First-principles data

crystal; symmetry; method; result
Ba2Mg4CoPt; Pm, No. 6; MACE-MPA-0 (machine-learned potential); "conventional cell volume 645.0 Å³; number of atoms in the cell 24; volume per atom 26.88 Å³"
Pt7Al; Fm-3m, No. 225; GFN1-xTB (tight binding); conventional cell volume (Z = 4) 521.6 Å³
CdHgSSe; R3m, No. 160; PET-OMat-S (machine-learned potential); conventional cell volume (hexagonal axes, 12 atoms) 340.8 Å³
Na3Ag2Cl5; C2/m, No. 12; PET-OMat-S (machine-learned potential); unit-cell volume (Z = 2) 453.4 Å³
Hg5SSe4; I-4; Stillinger-Weber (force field); cell volume V (20 atoms) 550.2 Å³
ThPdPt2; Cmcm, No. 63; DFT-r2SCAN; "volume of the unit cell (32 atoms) 598.4 Å³; volume per atom 18.70 Å³"
antiperovskite Cr3GaN; -; DFT-PBE; "unit-cell volume (5 atoms) 55.82 Å³; volume per atom 11.16 Å³"
Ca3Al; Fm-3m, No. 225; DFT (LDA); unit cell volume (16 atoms) 472.1 Å³
RbNaCdTe2; I-4m2; mBEEF; "unit cell volume 356.9 Å³; number of atoms in the cell 10"
In3GaO6; R3, No. 146; DFT-PBEsol; "unit cell volume (hexagonal axes) 357.3 Å³; number of formula units Z 3"
NdPO4; P21/c, No. 14; PBE0; volume of the conventional unit cell (24 atoms) 295.0 Å³
Ga3Al2As2P3; F222, No. 22; DFT-PBEsol; "volume of the unit cell 849.1 Å³; number of formula units Z 4"
Hf4Ru5Li; P4/mmm, No. 123; DFT-PBEsol; "unit-cell volume 157.2 Å³; number of formula units Z 1"
Ca5Ti2As6; Pbam; DFT-r2SCAN; conventional cell volume (26 atoms) 649.0 Å³
ordered Sn0.25Si0.75; P-6m2, No. 187; rMS-RPBEl; conventional cell volume (8 atoms) 190.0 Å³
ThHfTe4; P2/m, No. 10; r2SCAN+rVV10; cell volume (6 atoms) 211.5 Å³